quadruple perovskite CaMn<sub>3</sub>V<sub>4</sub>O<sub>12</sub> was studied in r2SCAN meta-GGA, where its ΔE<sub>hull</sub> equals 1 meV atom⁻¹, its cohesive energy equals 5.80 eV/atom, its electronic density of states at the Fermi level N(E<sub>F</sub>) equals 0.48 per eV per atom, its unenhanced Sommerfeld coefficient γ equals 22.8 mJ/(mol K²) and its D<sub>calc</sub> equals 4.98 g/cm^3.
trigonal BaSi2 [P-3m1] was studied in GGA-PBEsol, where its lowest ω<sub>opt</sub>(Γ) (< 0 if imaginary) equals 145.0 cm-1, its average linear thermal expansion coefficient at 300 K equals 10.51 ×10⁻⁶ K⁻¹, its basal-plane linear expansion coefficient α<sub>⊥</sub> at 300 K equals 12.25 ×10⁻⁶ K⁻¹, its linear thermal expansion coefficient parallel to the c axis at 300 K equals 7.048 ×10⁻⁶ K⁻¹, its heat-capacity-weighted average of the mode Grüneisen parameters at 300 K equals 1.144 and its C<sub>p</sub> at 300 K equals 69.72 J/(mol K). When BaSi2 (Pnma) is measured, the linear thermal expansion coefficient is 8.2 10⁻⁶/K (293 to 923 K).